Within r2SCAN+DMFT at 600 K with a fixed double counting, Ti$_{2}$HfC$_{3}$ (#71) is found to have a relative DMFT spectral weight of the magnetic ions at the poorer gap edge (taken as 0 for no gap or a gap set by a wide band) of 0.00 % and an electronic heat capacity coefficient by DMFT of 1.848 mJ/(mol K²).
Within r²SCAN, Al$_{4}$Pt$_{3}$IrY$_{2}$ (#115) is found to have a hull distance of 15 meV atom⁻¹, a cohesive energy (E$_{coh}$) of 5.85 eV atom⁻¹, a density of states at the Fermi energy of 0.63 per eV per atom, a bare electronic specific heat coefficient γ of 14.9 mJ/(mol K²), a density of 9.76 g/cm3 and a SOC-corrected formation energy of -1.166 eV atom⁻¹.